| Compound | Space group | Method | Mean width of the phonons, as a share of their frequency, at 300 K by the Boltzmann equation in r2SCAN+U [%] |
|---|---|---|---|
| BiCu7O12 | Im-3 | Boltzmann equation in r²SCAN+U | 2.90 |